| Compound | Space group | Case | Functional | Remark | Result | experimental value |
|---|---|---|---|---|---|---|
| Zn8TeSe7 | F-43m | holes | HSE06 + SOC | - | S (600 K, doping 1e+18 cm⁻³) 583 uV/K; S (600 K, doping 1e+19 cm⁻³) 386 uV/K; S (600 K, doping 1e+20 cm⁻³) 200 uV/K; S (600 K, doping 1e+21 cm⁻³) 70 uV/K | - |
| AlN | P4$_2$/mnm, tetragonal | Si replacing Al (Si$_{Al}$) | r2SCAN with HSE06 band edges | - | (+/0) defect level above the top of the valence band 5.12 eV; (+/0) defect level below the bottom of the conduction band 0.08 eV | AlN (P63mc): defect level below the conduction band 0.32 eV (for Si, donor, activation energy, Hall effect), defect level below the conduction band 250 meV (for Si, donor) |
| In$_{0.25}$Al$_{0.6875}$Ga$_{0.0625}$N/Al$_x$Ga$_{1-x}$N (x = 0.125) heterostructure, strained to GaN (0001) | - | - | HSE06 + SOC | - | calculated energy gap of In$_{0.25}$Al$_{0.6875}$Ga$_{0.0625}$N 3.495 eV; calculated energy gap of Al$_{0.125}$Ga$_{0.875}$N 3.466 eV | - |
| LiRh$_2$Ga$_3$ | P$\bar{3}$m1, trigonal | (01$\bar{1}$2) surface plane | DFT (PBEsol) | - | E$_{surf}$ 1.23 J m⁻² | - |
| FeSbSe | P21/c | Cl on Se's site | r2SCAN with HSE06 band edges | - | N$_{unpaired}$ (q = +1) 0.00; N$_{unpaired}$ (q = 0) 1 | - |
| Sr2Ge2Se5 | P21/c | Ge vacancy, site 4e at 0.49 0.02 0.69 | r2SCAN+rVV10 with HSE06 band edges | further charges may be stable | N$_{unpaired}$ (q = +2) 0.00; N$_{unpaired}$ (q = 0) 0.00; N$_{unpaired}$ (q = -1) 1; N$_{unpaired}$ (q = -2) 0.00 | - |
| AgHfSi2O7 | C2 | - | r2SCAN meta-GGA | - | Ag spin moment magnitude (with SOC) 0.47 μ_B | - |
| Li$_2$Ga | Cmcm, orthorhombic | - | r2SCAN meta-GGA | - | lowest ω$_{opt}$(Γ) (< 0 if imaginary) 70.05 cm^-1 | - |
| MnPtSe$_4$ | C2/m, monoclinic | at 600 K | r2SCAN+rVV10 | - | 100 × F$_{cubic}$/F$_{harmonic}$ at classical thermal displacements 24; % of heat-carrying phonon scattering from 4ph processes 10; percentage contribution of tunneling to thermal conductivity 1 | - |
| NaRh$_2$GeAs | I4mm, tetragonal | - | r2SCAN meta-GGA | - | EFG tensor eigenvalue V$_{zz}$ for Na -0.65 ×10²¹ V/m²; asymmetry parameter of the electric field gradient at Na 0.00; Na quadrupolar coupling constant C$_Q$ (absolute value) 1.64 MHz; highest-frequency Na NQR line 0.820 MHz; EFG tensor eigenvalue V$_{zz}$ for Rh -0.66 ×10²¹ V/m²; asymmetry parameter of the electric field gradient at Rh 0.52 | - |
| InAl3N4 | Pm | +2% biaxial strain in the (001) plane | HSE06@PBE | - | calculated VBM–CBM gap 3.22 eV | - |
| TlBa$_2$OsO$_6$ | C2/m, monoclinic | - | HSE06 hybrid DFT | - | calculated VBM–CBM gap 1.06 eV | - |
| Pt$_2$S$_3$ | R$\bar{3}$m, rhombohedral | at 300 K | r2SCAN+rVV10 | metallic, and in good metals electrons carry most of the heat; the lattice part leaves out scattering by electrons, so may be too high | κ$_L$ 47 W/m·K; k$_L$ (no isotope scattering) 49 W/m·K; κ$_L$ at 100 nm grain size 19 W/m·K; lattice thermal diffusivity α$_L$ 23 mm²/s; constant-volume heat capacity 2.04 MJ/(m³ K); C$_v$-weighted anharmonic phonon linewidth as % of frequency 0.35 | - |
| Au$_2$ZrGa | Fm$\bar{3}$m, cubic | - | r2SCAN meta-GGA | - | nearest-neighbour Au–Ga distance 2.87 Å; nearest-neighbour Au–Zr distance 2.87 Å | - |
| In2UCl4F2 | C2/m | - | r2SCAN+rVV10 | - | EFG tensor eigenvalue V$_{zz}$ for In -1.46 ×10²¹ V/m²; asymmetry parameter of the electric field gradient at In 0.48; In quadrupolar coupling constant C$_Q$ (absolute value) 27.3 MHz; highest-frequency In NQR line 4.47 MHz; EFG tensor eigenvalue V$_{zz}$ for Cl -4.48 ×10²¹ V/m²; asymmetry parameter of the electric field gradient at Cl 0.70 | - |
| C$_{12}$H$_{24}$N$_2$S$_2$ | P$\bar{1}$, triclinic | at 1.5 GPa | GW (G0W0 from r2SCAN) | - | calculated smallest direct gap 4.354 eV | - |
| Sc$_5$Si$_3$/Si(001) metal-semiconductor junction, with B segregated at the interface | - | - | r2SCAN with HSE06 band edges | this method failed its lab check | Schottky barrier Φ$_n$ 0.18 eV; Schottky barrier Φ$_p$ 0.94 eV | - |
| Na$_2$Pt$_2$Ge | Immm, orthorhombic | - | r2SCAN meta-GGA | - | bulk modulus B$_0$ 69 GPa | - |
| MgAlNpO$_6$ | P$\bar{3}$1c, trigonal | - | r2SCAN + SOC | - | hole-band spin splitting 0.00 meV; VB spin-splitting coefficient α 0.00 eV Å; energy separation of the spin-split conduction bands 0.00 meV; conduction-band spin-splitting constant α 0.00 eV Å | - |
| K$_3$Ag$_3$Bi$_2$ | R$\bar{3}$m, rhombohedral | - | r2SCAN+rVV10 | - | mean atomic volume 31.0 A^3/atom | - |
| MgNb$_5$O$_8$ | P4/m, tetragonal | - | r2SCAN meta-GGA | - | Im ε$_{inter}$ at ħω = 3 eV 6.7; Im ε$_{inter}$ at ħω = 5 eV 7.9 | - |
| MoIr5 | Cmmm | - | r2SCAN meta-GGA | - | mean atoms-in-molecules (AIM) basin volume for Mo 11.3 Å3; mean atoms-in-molecules (AIM) basin volume for Ir 15.0 Å3 | - |
| Cs$_2$KMoBr$_6$ | Fm$\bar{3}$m, cubic | on the lattice of Cs2KMoCl6 | DFT (PBEsol) | without LO-TO splitting | highest optical phonon frequency at Γ 275 cm^-1 | - |
| SrCaSi | P4$_2$/mmc, tetragonal | - | SevenNet-0 (machine-learned potential) | - | polycrystalline shear modulus in the Voigt-Reuss-Hill approximation 12.28 GPa; Young's modulus (Voigt–Reuss–Hill average) 32.81 GPa; elastic constant C$_{11}$ 50.09 GPa; elastic constant C$_{12}$ 31.19 GPa; elastic constant C$_{13}$ 18.89 GPa; elastic constant C$_{33}$ 62.06 GPa | - |
| cubic TiC(100) with a monoclinic Nb$_2$Se$_3$(10$\bar{1}$) overlayer | - | - | r2SCAN+rVV10 | - | W$_{sep}$ 0.535 J m⁻²; minimum atom–atom distance between film and substrate 2.90 Å; contact potential 0.225 eV | - |
| FeTeSe | P2/m | neutral Se vacancy, 24-atom cell, from the pure elements | r2SCAN meta-GGA | doubtful | defect formation energy 2.14 eV | - |
| BaIn2Te2Se2 | Cccm | - | r2SCAN+rVV10 | - | In quadrupolar coupling constant C$_Q$ (absolute value) 96.6 MHz; highest-frequency In NQR line 16.0 MHz; EFG tensor eigenvalue V$_{zz}$ for Te -35.6 ×10²¹ V/m²; asymmetry parameter of the electric field gradient at Te 0.45; EFG tensor eigenvalue V$_{zz}$ for Se -22.1 ×10²¹ V/m²; asymmetry parameter of the electric field gradient at Se 0.36 | - |
| C8H10K2N2Zn | C2/c | - | r2SCAN+rVV10 and r2SCAN | - | strongest IR peak position 329 cm^-1; infrared intensity I$_{IR}$ of the strongest IR-active phonon 401 km/mol; total IR intensity 4083 km/mol; maximum polar LO phonon wavenumber 3531 cm^-1 | - |
| β-RuP4 | P-1 | - | r2SCAN meta-GGA | - | VB1–VB2 splitting 0.21 eV | - |
| ZrVW | Imma, orthorhombic | - | r2SCAN meta-GGA | - | mean atomic volume 17.5 A^3/atom | - |
| Sr$_2$Au | Pnnm, orthorhombic | (001) surface plane, 11.2 Å film | DFT (PBEsol) | - | DOS within ~0.2 eV of E$_F$ 0.593 states/eV per atom | - |
| Sc4AuAsSe2 | P2/m | - | r2SCAN meta-GGA | - | real part of the relative permittivity at 633 nm 3.3; ε″(633 nm) 11 | - |